Compound  Space group  Case  Functional  Average distance between Co and its 12 nearest neighbours [Å]
CoNiPt$_2$  Pmmm, orthorhombic  (1,1) superlattice  PBEsol  2.631